compound	space group	system	method	result
ScAuSrTe₃	P2₁/m, monoclinic	free carriers (electrons)	HSE06 + spin-orbit coupling	highest power factor over relaxation time (300 K) 3.7 ×10¹⁰ W/(m K² s); highest power factor over relaxation time (600 K) 10 ×10¹⁰ W/(m K² s); highest power factor over relaxation time (900 K) 18 ×10¹⁰ W/(m K² s)
CuCNS	P63mc	+1% biaxial strain in the (10-10) plane, other dimensions held	r²SCAN	mean distance to the nearest neighbour 1.473 Å; shortest distance from Cu to its first shell of neighbours 1.894 Å; longest distance from Cu to its first shell of neighbours 1.894 Å
C₁₇H₁₃AgClN₃O₄S	P-1, triclinic	-	HSE	calculated band gap 2.7 eV
MgK₂H₃F	Immm, orthorhombic	-	r²SCAN+D4	mean electron effective mass 0.54 electron masses